Simulation summary

O4TiZr in C2/m, No. 12; rigid-ion Morse (force field); unit cell volume (24 atoms): 312.2 Å³; volume per atom: 13.01 Å³
As3La3LuSb3Y2 in Cm, No. 8; MACE-MPA-0 (machine-learned potential); unit cell volume (Z = 2): 708.1 Å³
AlAsGa2InSb3 in Pm, No. 6; revPBE+D3(BJ); unit cell volume: 226.8 Å³; number of formula units Z: 1; volume per atom: 28.36 Å³
NiSi2 in I4/mcm, No. 140; PBEsol; unit cell volume: 146.1 Å³; number of atoms in the cell: 12; volume per atom: 12.18 Å³
As2BIn3Sb2 in Cmm2, No. 35; PET-OMat-S (machine-learned potential); unit cell volume: 447.6 Å³; number of atoms in the cell: 16
Al4Be4FeRh7 in P-43m, No. 215; r2SCAN; unit cell volume: 191.7 Å³; number of atoms in the cell: 16
Sr in Fm-3m; B3LYP; unit cell volume: 224.7 Å³; number of atoms in the cell: 4
Ca3Ge2Ir2 in Pbcm, No. 57; r2SCAN; unit cell volume: 603.1 Å³; number of formula units Z: 4